1. Co5Ni3B4 (space group Amm2): PBEsol unit cell volume 201.5 Å³, number of formula units Z 2
2. GaAlBN3 (space group P3m1): PET-MAD-S 1.6 (machine-learned potential) volume of the conventional unit cell 111.1 Å³, number of formula units Z 2
3. CaGaSi (space group P-6m2): r2SCAN+rVV10 unit cell volume 63.48 Å³, number of atoms in the cell 3
4. La3HfO (space group Pm-3m): r2SCAN+rVV10 unit cell volume (5 atoms) 129.3 Å³, volume per atom 25.86 Å³
5. YAuOSe (space group No. 67): HSE06 unit cell volume (16 atoms) 300.5 Å³, volume per atom 18.78 Å³
6. Gd3CrO6 (space group No. 148): r2SCAN+U unit-cell volume (hexagonal axes, 60 atoms) 839.4 Å³, volume per atom 13.99 Å³
7. BaAg2Sn2 (space group No. 69): MACE-MPA-0 (machine-learned potential) unit cell volume 553.6 Å³, number of formula units Z 4
8. Rb2AlGaSiGe (space group No. 8): r2SCAN cell volume 722.7 Å³, number of atoms in the cell 24, volume per atom 30.11 Å³